Computed values

Compound	Space group	Method	Remark	Result
AuIrGe2	Pmn21	GGA-PBE	-	unit cell volume (Z = 2) 139.0 Å³
SnMoW	I4/mmm	SevenNet-0 (machine-learned potential)	doubtful: it relaxed to a cell whose proportions differ from the given one's by over 8%	unit cell volume (12 atoms) 239.5 Å³
YMn2Al2	Imma	GGA-PBE	-	unit cell volume 332.4 Å³; number of atoms in the cell 20
Zn2AgAu2Ba	C2/m	HSE	-	unit cell volume 270.9 Å³; number of atoms in the cell 12
ordered Hg0.5Zn0.5Se0.5Te0.5	R3m	PET-MAD-S 1.6 (machine-learned potential)	-	unit cell volume (hexagonal axes, 12 atoms) 348.0 Å³
Pt2Si	Immm	rVV10	-	unit cell volume 91.36 Å³; number of atoms in the cell 6
Hf3SSeTe4	P3m1	BEEF-vdW	-	unit cell volume 273.5 Å³; number of formula units Z 1
PbIn3Ru2	Pmmm	GGA-PBEsol	-	unit cell volume (Z = 1) 127.9 Å³
La3O4Br	R-3m	r²SCAN	-	unit cell volume (hexagonal axes, 24 atoms) 472.3 Å³; volume per atom 19.68 Å³
NiSi3	P21/m	r²SCAN	-	unit cell volume 111.8 Å³; number of atoms in the cell 8
C15 ZrCr2	Fd-3m	MACE-MPA-0 (machine-learned potential)	-	unit cell volume (24 atoms) 368.6 Å³; volume per atom 15.36 Å³
Cd3Hg2S4Se	I-4m2	MACE-MPA-0 (machine-learned potential)	-	unit cell volume 548.1 Å³; number of formula units Z 2; volume per atom 27.41 Å³
YSeCl	Pmmn	PET-OMat-S+D3(BJ) (machine-learned potential)	-	unit cell volume (6 atoms) 169.2 Å³
TiNbAu	P4/nmm	SevenNet-0 (machine-learned potential)	-	unit cell volume 105.4 Å³; number of formula units Z 2; volume per atom 17.57 Å³
Bi17GdAs6Te18	P1	r2SCAN+rVV10	-	unit cell volume 1404 Å³; number of formula units Z 1
HS2Br3	P1	rev-vdW-DF2	-	unit cell volume 167.7 Å³; number of atoms in the cell 6
AgSr2NaCl6	R3	GGA-PBEsol	-	unit cell volume (hexagonal axes) 822.6 Å³; number of atoms in the cell 30
AuTlCl4	C2/c	r2SCAN+rVV10	-	unit cell volume 649.2 Å³; number of atoms in the cell 24
ScAu2	Fd-3m	r²SCAN	-	unit cell volume 464.2 Å³; number of atoms in the cell 24
STiO4	Cmmm	PET-MAD-S 1.6 (machine-learned potential)	-	unit cell volume (Z = 2) 120.2 Å³; volume per atom 10.02 Å³
antifluorite Mg2Sn	Fm-3m	TPSS	-	unit cell volume (Z = 4) 311.8 Å³
La2PSe	P4/mmm	r2SCAN+D3(BJ)	-	unit cell volume (Z = 1) 110.7 Å³
Zn2Cd4MgTe7	Imm2	MACE-MPA-0 (machine-learned potential)	-	unit cell volume (28 atoms) 963.1 Å³; volume per atom 34.40 Å³
Eu2Ag11Cu	Pmc21	PBE+U	-	unit cell volume 584.6 Å³; number of atoms in the cell 28
Zn2CdS2Se	P63mc	r²SCAN	-	unit cell volume 270.0 Å³; number of atoms in the cell 12; volume per atom 22.50 Å³
ZnTiSc2N	P4/mmm	LDA	-	unit cell volume 74.80 Å³; number of atoms in the cell 5; volume per atom 14.96 Å³
Ca4Al6WO16	I-43m	GGA-PBEsol	-	unit cell volume (54 atoms) 821.9 Å³; volume per atom 15.22 Å³
VGe2Sb	P3m1	r2SCAN+D3(BJ)	-	unit cell volume 270.6 Å³; number of atoms in the cell 12
ordered Ta0.5Nb0.5ZrO4	P-4m2	GGA-PBEsol	-	unit cell volume 128.1 Å³; number of atoms in the cell 12; volume per atom 10.68 Å³
HfSbS4	C2/m	rVV10	-	unit cell volume 284.9 Å³; number of formula units Z 2
InCo2Ta	Fm-3m	HSE12s	doubtful	unit cell volume (Z = 4) 245.6 Å³
RuScC2	P4/nmm	r²SCAN	-	unit cell volume (Z = 2) 93.40 Å³